First-principles data

With r2SCAN, we obtain for the 151Eu Mössbauer spectrum of Ra2EuTeO6 [Fm-3m] an isomer shift against EuF3 (Eu) of -9.8 mm/s and a quadrupole coupling (Eu) of 0.00 mm/s.